1. ZrTiPd in P4/nmm, #129, under biaxial strain of -0.8% in the (001) plane: PBEsol+DMFT electronic specific-heat coefficient γ 8.871 mJ/(mol K²)
2. HgNp₂Cl₇ in Cmmm, #65: r2SCAN+rVV10 convex hull distance ΔE_hull 189 meV atom⁻¹, energy of cohesion 3.96 eV/atom, D(E_F) 0.52 per eV per atom, γ_bare 12.2 mJ/(mol K²), ρ_calc 4.89 g/cm³, formation enthalpy with spin-orbit coupling -1.940 eV/atom
3. V₃Cr₂W₇ in Immm, #71: PBEsol+DMFT electronic specific-heat coefficient γ 14.40 mJ/(mol K²)
4. Hf₂TiIr₃ in Immm, #71: r2SCAN convex hull distance ΔE_hull 0.0 meV atom⁻¹, energy of cohesion 7.50 eV/atom, D(E_F) 0.36 per eV per atom, γ_bare 5.10 mJ/(mol K²), ρ_calc 16.09 g/cm³, formation enthalpy with spin-orbit coupling -1.039 eV/atom